compound & theory & volume of the unit cell (14 atoms) [Å³] & volume per atom [Å³] \\
\hline
defect stannite HgIn$_{2}$Te$_{4}$ & r2SCAN+rVV10 & 489.4 & 34.96 \\